Computed values

Q: What does rev-vdW-DF2 give for a two-dimensional (2D) nanosheet of AgSCO₃F₃ (space group R3̄, rhombohedral) (1 ML)?
A: The cleaving energy is 0.10 J/m².

Q: What does r²SCAN+D3(BJ) give for a two-dimensional (2D) nanosheet of SnSe₂ (space group R3̄m, rhombohedral) (number of layers: 2)?
A: The cleaving energy is 0.29 J/m².

Q: What does rVV10 give for a two-dimensional (2D) nanosheet of Ti₃Se₂ (space group I4/mmm, tetragonal) (1 ML)?
A: The cleaving energy is 0.50 J/m².

Q: What does vdW-DF3-opt2 give for a two-dimensional (2D) nanosheet of hexagonal W₂N₃ (number of layers: 2)?
A: The cleaving energy is 0.47 J/m².

Q: What does SevenNet-l3i5+D3(BJ) (machine-learned potential) give for a two-dimensional (2D) nanosheet of ordered MoS₁.₄Se₀.₂Te₀.₄ (space group Cm, monoclinic) (1 ML)?
A: The cleaving energy is 0.56 J/m².

Task: estimate the HSE06+D3 result for a sheet of WMoSSe3 (space group P21/m) (4 layers).
Answer: cleaving energy 0.39 J/m²

Task: estimate the rev-vdW-DF2 result for a two-dimensional (2D) nanosheet of HfZrTaS₆ (space group Cm, monoclinic) (1 ML).
Answer: cleaving energy 0.36 J/m²

Task: estimate the PET-OMat-S+D3(BJ) (machine-learned potential) result for a sheet of ZrSHBr (space group R3m) (4 layers).
Answer: cleaving energy 0.46 J/m²